Simulation summary

Ru2TlAs2 in I4/mmm, #139 by DFT-r2SCAN → conventional cell volume (Z = 2) 220.3 Å³
PdAu2Cu3Sn6 in R3, #146 by PET-MAD-S 1.6 (machine-learned potential) → conventional cell volume (hexagonal axes, 36 atoms) 732.9 Å³
LuScO3 in P3m1 by DFT-PBEsol → conventional cell volume 57.73 Å³, number of formula units Z 1, volume per atom 11.55 Å³
TiIrPt2 in P4/mmm, #123 by DFT-r2SCAN → conventional cell volume 58.92 Å³, number of atoms in the cell 4
SrGe2As2 in R-3m by r²SCAN+rVV10 → conventional cell volume (hexagonal axes) 355.3 Å³, number of atoms in the cell 15
SnGe in P3m1, #156 by PET-OMAD-S (machine-learned potential) → conventional cell volume 171.9 Å³, number of atoms in the cell 6
Hf5ZrS3 in R3, #146 by DFT-HSE06 → conventional cell volume (hexagonal axes) 524.5 Å³, number of formula units Z 3
Ca2AuO3 in C2/m, #12 by DFT-r2SCAN → conventional cell volume (12 atoms) 166.3 Å³
BeZn3SeTeS2 in Pmm2, #25 by DFT-HSE06 → conventional cell volume 169.3 Å³, number of formula units Z 1, volume per atom 21.16 Å³
Al3PSb2 in P3m1 by DFT-r2SCAN → conventional cell volume (Z = 2) 316.0 Å³
Ga3BP4 in P-4m2, #115 by rSCAN → conventional cell volume (8 atoms) 143.0 Å³, volume per atom 17.88 Å³
MnBGe in P21/m by DFT-HSE06 → conventional cell volume (6 atoms) 63.10 Å³
Y2FeAl3 in R-3m, #166 by DFT-r2SCAN → conventional cell volume (hexagonal axes) 349.9 Å³, number of formula units Z 3
AgCd2BO4 in I-42m by DFT-HSE06 → conventional cell volume 199.5 Å³, number of formula units Z 2
strontium nitride hydride in Fd-3m, #227 by DFT-HSE06 → conventional cell volume (64 atoms) 1261 Å³
AgCuCdGeS4 in I-4, #82 by r²SCAN+rVV10 → conventional cell volume 335.8 Å³, number of atoms in the cell 16